First-principles data

At the Boltzmann equation in r²SCAN+rVV10, with Ag's mass set to 63.5 level, AgMgInTe3 (Cm) (temperature: 300, mass of: Ag, mass: 63.5) shows a directionally averaged κL at 300 K from the r2SCAN phonon BTE with one element's mass altered of 2.18 W m-1 K-1, a r2SCAN Boltzmann-transport lattice thermal conductivity κl along the best-conducting direction at 300 K after mass substitution on one element of 2.51 W m-1 K-1, a minimum over directions of the lattice thermal conductivity κl at 300 K from r2SCAN Boltzmann transport with mass substitution on one element of 1.91 W m-1 K-1, a r2SCAN-BTE phonon thermal conductivity anisotropy factor (highest/lowest direction) at 300 K after changing the atomic mass of one element of 1.31, an orientationally averaged lattice thermal conductivity κl at 300 K with monoisotopic elements and mass substitution on one species (Peierls–Boltzmann equation, r2SCAN) of 2.20 W m-1 K-1 and an average frequency-normalised phonon broadening at 300 K from Boltzmann transport in r2SCAN with a modified mass for one element of 2.72 %.

At the Boltzmann equation in r²SCAN, with Mg's mass set to 112.4 level, Mg2CdTe3 (Cc) (temperature: 300, mass of: Mg, mass: 112.4) shows a directionally averaged κL at 300 K from the r2SCAN phonon BTE with one element's mass altered of 6.14 W m-1 K-1, a r2SCAN Boltzmann-transport lattice thermal conductivity κl along the best-conducting direction at 300 K after mass substitution on one element of 6.55 W m-1 K-1, a minimum over directions of the lattice thermal conductivity κl at 300 K from r2SCAN Boltzmann transport with mass substitution on one element of 5.78 W m-1 K-1, a r2SCAN-BTE phonon thermal conductivity anisotropy factor (highest/lowest direction) at 300 K after changing the atomic mass of one element of 1.13, an orientationally averaged lattice thermal conductivity κl at 300 K with monoisotopic elements and mass substitution on one species (Peierls–Boltzmann equation, r2SCAN) of 6.26 W m-1 K-1 and an average frequency-normalised phonon broadening at 300 K from Boltzmann transport in r2SCAN with a modified mass for one element of 1.52 %.

At the Boltzmann equation in r²SCAN, with Cu's mass set to 107.9 level, AgCuMgGeTe4 (I-4) (temperature: 300, mass of: Cu, mass: 107.9) shows a directionally averaged κL at 300 K from the r2SCAN phonon BTE with one element's mass altered of 2.14 W m-1 K-1, a r2SCAN Boltzmann-transport lattice thermal conductivity κl along the best-conducting direction at 300 K after mass substitution on one element of 2.16 W m-1 K-1, a minimum over directions of the lattice thermal conductivity κl at 300 K from r2SCAN Boltzmann transport with mass substitution on one element of 2.09 W m-1 K-1, a r2SCAN-BTE phonon thermal conductivity anisotropy factor (highest/lowest direction) at 300 K after changing the atomic mass of one element of 1.03, an orientationally averaged lattice thermal conductivity κl at 300 K with monoisotopic elements and mass substitution on one species (Peierls–Boltzmann equation, r2SCAN) of 2.15 W m-1 K-1 and an average frequency-normalised phonon broadening at 300 K from Boltzmann transport in r2SCAN with a modified mass for one element of 2.53 %.